Calculated properties

rev-vdW-DF2 predicts that monoclinic copper hafnium telluride Cu₃HfTe₄ [P2₁/m] has a magnetization M of 0.00 Bohr magnetons per atom.
r2SCAN predicts that tetragonal Ti₂Fe₂CoIrGa₂ [P4̄m2] has a magnetization M of 0.00 Bohr magnetons per atom.
optB86b-vdW predicts that LiOH·H2O [C2/m] has a magnetization M of 0.00 Bohr magnetons per atom.
HSEsol predicts that the (100) surface of MnPt2Cu6 [C2/m] (10.5 Å film) (remark: not the ground state) has a magnetization M of 0.50 Bohr magnetons per atom.
HSE06 predicts that Ag2ZnGeTe4 [I-4] has a magnetization M of 0.00 Bohr magnetons per atom.
r²SCAN+rVV10 predicts that triclinic lithium cerium iodide LiCe₂I₆ [P1̄] has a magnetization M of 0.33 Bohr magnetons per atom.
PBEsol gives tetragonal lanthanum iron germanide LaFe₂Ge₂ [I4/mmm] a magnetization M of 0.00 Bohr magnetons per atom.
r2SCAN predicts that cubic barium vanadium hydride Ba₂VH₆ [Fm3̄m] has a magnetization M of 0.00 Bohr magnetons per atom.